First-principles data

At the r2SCAN meta-GGA level, Ga4AlBSb6 in No. 156 shows a lowest Γ-point phonon frequency excluding acoustic modes (imaginary reported as negative) of 31.89 cm-1.
At the DFT (PBEsol) level, MnPt2 in Immm (on the lattice of VPt2) shows a lowest Γ-point phonon frequency excluding acoustic modes (imaginary reported as negative) of 96.47 cm-1.